DFT results

At the HSE06 hybrid DFT level, monoclinic fergusonite NbLuO4 (uniaxial strain ∥ [010]: -1%) shows a maximum distance from O to its first-shell neighbors of 1.912 Å and a mean lateral strain ε_lat of 0.200 %.